Simulation summary

When Ba6Bi3As [P2_1/c] is calculated with r2SCAN+rVV10 (remark: has imaginary modes), the frequency of the most unstable phonon mode is -12 cm^-1, the maximum phonon frequency is 156 cm^-1 and the ω_LO,max at Γ is 156 cm^-1.